{"compound": "trigonal SrCaCu4S4", "space_group": "P-3m1, no. 164", "method": "r2SCAN+rVV10", "unit cell volume [Å³]": 175.6, "number of formula units Z": 1}
{"compound": "orthorhombic Mg2NiCoSb2", "space_group": "Ibam, no. 72", "method": "MACE-MPA-0 (machine-learned potential)", "unit cell volume [Å³]": 446.1, "number of atoms in the cell": 24, "volume per atom [Å³]": 18.59}
{"compound": "scheelite-type ScVO4", "space_group": "I41/a", "method": "HSE06 hybrid DFT", "unit cell volume (24 atoms) [Å³]": 249.1}
{"compound": "Ruddlesden-Popper BaLa2Fe2O7", "method": "r2SCAN+U", "volume of the unit cell [Å³]": 322.8, "number of formula units Z": 2, "volume per atom [Å³]": 13.45}